Simulation summary

* Cd$_4$O$_5$Zn (R3m), Na interstitial: r2SCAN (remark: may include the filling of a band, with the framework broken) binding energy (BE) of one additional Na atom 1.41 eV